First-principles data

| formula | symmetry | case | functional | yellowness b* | chroma C* | share of sunlight that a flat surface absorbs [%] | transmittance of daylight through a film 10 nm thick [%] | width of the hyperbolic range of photon energy [eV] | contrast of the reflectance between polarisations at 633 nm [points] |
|---|---|---|---|---|---|---|---|---|---|
| trigonal iridium telluride IrTe2 | P-3m1 | wavelength: 633, thickness: 10 | r2SCAN+D4 | -6 | 6 | 46 | 31 | 0.00 | 6 |